When orthorhombic TiV2NbO8 (space group Pmmm, no. 47) is calculated with PBE, the unit cell volume (12 atoms) is 129.0 Å³.